Calculated properties

Calculations on tetragonal LaHfGe (I4/mmm) with r²SCAN yield a N(E_F) of 0.52 per eV per atom. With r²SCAN, we obtain for tetragonal CeCdAsO (P4/nmm) (at a temperature of 300 K) a median mean free path (MFP) of heat-conducting phonons of 16 nm, a median phonon group velocity (heat-carrying modes) of 2.0 km/s and a median τ of heat-carrying phonons of 7.8 ps. With r²SCAN, we obtain for Si incorporated on the In sublattice paired with an In-site vacancy in CuAu-I ordered In₀.₅Ga₀.₅As (P-4m2) (modeled as an ordered alloy) an acceptor ionization energy (0/-) of 0.01 eV and an ε(-/2-) − E_v of 0.33 eV. With r2SCAN shifted to the HSE06 gap with spin–orbit coupling, we obtain for tetragonal BiAlTeCl₄ (I-4) an ordinary refractive index at 589 nm of 2.45 and a n (E ∥ c, λ = 589 nm) of 2.50. Calculations on electrons in Er2O2(CN2) (P-3m1) with HSE06 yield an absolute Seebeck coefficient S(T = 600 K) at doping level N = 1e+18 cm⁻³ of -544 μV K⁻¹, an absolute Seebeck coefficient S(T = 600 K) at doping level N = 1e+19 cm⁻³ of -348 μV K⁻¹, an absolute Seebeck coefficient S(T = 600 K) at doping level N = 1e+20 cm⁻³ of -166 μV K⁻¹ and an absolute Seebeck coefficient S(T = 600 K) at doping level N = 1e+21 cm⁻³ of -51 μV K⁻¹. With r2SCAN with HSE06 band edges, we obtain for Mg incorporated on the Na sublattice in tetragonal KNaNdTaO₅ (P4/nmm) (at the defect's most favorable μ limit) an E_f(q = +1, E_F = E_VBM) of -3.39 eV. With r2SCAN+rVV10, we obtain for triclinic C₁₂H₂₂N₄O₁₀ (P-1) a formation energy relative to the convex hull of 164 meV atom⁻¹, an E_coh of 4.55 eV per atom and a density of 1.58 g/cc. Calculations on a (100) slab of cubic NaBa₂ReO₆ (Fm-3m) (O termination above 2 Ba, from the bulk band edges) with HSE06 yield a valence band maximum below the vacuum level of 5.75 eV. Calculations on P on La's site in amorphous La2Si2O7 (mean over sites) with HSE06 (remark: this method failed its lab check; a learned potential made the glass) yield an ε(2+/+) − E_v of 4.33 eV, an E_c − ε(2+/+) of 1.50 eV, an ε(+/0) − E_v of 1.98 eV, a donor ionization energy (+/0) of 3.85 eV, an acceptor ionization energy (0/-) of 4.71 eV and an E_c − ε(0/-) of 1.13 eV. Calculations on RbLi2Bi3Se3S3 (C2/m) with r2SCAN+rVV10 yield an average volume per atom of 27.3 Å^3/atom. With r2SCAN+rVV10, we obtain for amorphous Si-Se-Te (32 at.% Se and 20 at.% Te, balance Si) (remark: a learned potential made the glass) a density of 3.551 g/cc, a modulus of elasticity of 25.618 GPa, a ⟨CN⟩ of 2.957, an avg. bond length of 2.382 Å and a formation energy per atom (E_form) of -0.136 eV per atom. With r²SCAN, we obtain for a (10-12) slab of hexagonal Sc₄AlN₃ (P6₃/mmc) a WF of 3.05 eV.